a calculation of effective masses (r2SCAN on HSE06's structure, without spin-orbit coupling) gives Ba2 O6 Sb1 Ta1 in No. 146 an average hole effective mass (r2SCAN) of 0.91 mₑ, a DOS effective mass of electrons m$_{de}$ of 1.26 mₑ, an electron effective mass in the lightest direction of 0.99 mₑ, an electron effective mass in the heaviest direction of 1.59 mₑ, an energy separation to the next conduction band at the CBM of 0.32 eV and a hole density-of-states effective mass of 0.91 mₑ. a calculation of effective masses (r2SCAN on HSE06's structure, without spin-orbit coupling) gives Ag1 Se2 Y1 in No. 156 an average hole effective mass (r2SCAN) of 0.81 mₑ, a DOS effective mass of electrons m$_{de}$ of 2.61 mₑ, an electron effective mass in the lightest direction of 0.72 mₑ, an electron effective mass in the heaviest direction of 1.84 mₑ, an energy separation to the next conduction band at the CBM of 1.74 eV and a hole density-of-states effective mass of 2.73 mₑ. a calculation of effective masses (r2SCAN on HSE06's structure, without spin-orbit coupling) gives O4 Pb1 Te1 in No. 15 an average hole effective mass (r2SCAN) of 2.31 mₑ, a DOS effective mass of electrons m$_{de}$ of 1.69 mₑ, an electron effective mass in the lightest direction of 0.86 mₑ, an electron effective mass in the heaviest direction of 3.85 mₑ, an energy separation to the next conduction band at the CBM of 2.08 eV and a hole density-of-states effective mass of 4.21 mₑ. a calculation of effective masses (r2SCAN on HSE06's structure, without spin-orbit coupling) gives Al1 Ga2 N3 in No. 31 an average hole effective mass (r2SCAN) of 0.75 mₑ, a DOS effective mass of electrons m$_{de}$ of 0.23 mₑ, an electron effective mass in the lightest direction of 0.23 mₑ, an electron effective mass in the heaviest direction of 0.24 mₑ, an energy separation to the next conduction band at the CBM of 0.87 eV and a hole density-of-states effective mass of 1.46 mₑ. a calculation of effective masses (r2SCAN on HSE06's structure, without spin-orbit coupling) gives scheelite-type PbWO4 in I41/a an average hole effective mass (r2SCAN) of 1.73 mₑ, a DOS effective mass of electrons m$_{de}$ of 4.24 mₑ, an electron effective mass in the lightest direction of 0.77 mₑ, an electron effective mass in the heaviest direction of 13.36 mₑ, an energy separation to the next conduction band at the CBM of 0.57 eV and a hole density-of-states effective mass of 5.07 mₑ. a calculation of effective masses (r2SCAN on HSE06's structure, without spin-orbit coupling) predicts that Ca1 Cu2 O2 in No. 141 has an average hole effective mass (r2SCAN) of 1.76 mₑ, a DOS effective mass of electrons m$_{de}$ of 0.28 mₑ, an electron effective mass in the lightest direction of 0.25 mₑ, an electron effective mass in the heaviest direction of 0.40 mₑ, an energy separation to the next conduction band at the CBM of 0.32 eV and a hole density-of-states effective mass of 3.21 mₑ.